Sc₉InAl₂ (space group P4/mmm) was studied in r2SCAN, where its energy above hull (E_hull) equals 30 meV per atom, its crystal binding energy relative to isolated atoms equals 4.11 eV/atom, its electronic density of states at the Fermi level N(E_F) equals 0.69 per eV per atom, its γ_band equals 19.6 mJ/(mol K²) and its density ρ equals 3.55 g/cm^3.

TaNb₃Ir₈ (space group P1) was studied in PBEsol+DMFT, where its electronic specific heat coefficient C_el/T equals 21.08 mJ/(mol K²).